{"compound": "TaSi4C4Sn", "space_group": "P3m1", "method": "PET-OMat-S (machine-learned potential)", "volume of the unit cell (Z = 1) [Å³]": 131.4, "volume per atom [Å³]": 13.14}
{"compound": "C", "space_group": "R-3m", "method": "rev-vdW-DF2", "conventional cell volume (hexagonal axes, 12 atoms) [Å³]": 107.8}
{"compound": "Ti₂Fe₂Co₂InSn", "space_group": "R-3m", "method": "DFT (r2SCAN)", "conventional cell volume (hexagonal axes) [Å³]": 341.0, "number of atoms in the cell": 24}
{"compound": "ordered W₀.₂₅Mo₀.₇₅", "space_group": "P4/mmm", "method": "DFT (PBEsol)", "cell volume (4 atoms) [Å³]": 61.64}
{"compound": "germanium carbide (GeC)", "space_group": "Pm", "method": "DFT (r2SCAN)", "conventional cell volume (12 atoms) [Å³]": 150.4, "volume per atom [Å³]": 12.53}
{"compound": "InSbSSe₂", "space_group": "P3m1", "method": "HSE06+D3(BJ)", "unit cell volume [Å³]": 120.2, "number of formula units Z": 1}
{"compound": "BiGaPAs", "space_group": "P3m1", "method": "DFT (PBEsol)", "unit-cell volume [Å³]": 107.9, "number of atoms in the cell": 4, "volume per atom [Å³]": 26.97}
{"compound": "LaTe3", "space_group": "Cmcm", "method": "DFT (r2SCAN)", "cell volume V (Z = 4) [Å³]": 533.8}
{"compound": "Ba₂SnO₃", "space_group": "P2₁/c", "method": "DFT (r2SCAN)", "unit cell volume (Z = 4) [Å³]": 531.1, "volume per atom [Å³]": 22.13}
{"compound": "HfTiNbVN₄", "space_group": "P2/m", "method": "DFT (PBE)", "cell volume V [Å³]": 83.75, "number of formula units Z": 1}
{"compound": "Cs2HgSe2", "space_group": "C2/m", "method": "DFT (r2SCAN)", "volume of the conventional unit cell (10 atoms) [Å³]": 442.2}
{"compound": "Cu2WO4", "space_group": "C2/c", "method": "r2SCAN+U+rVV10", "unit-cell volume (28 atoms) [Å³]": 339.6}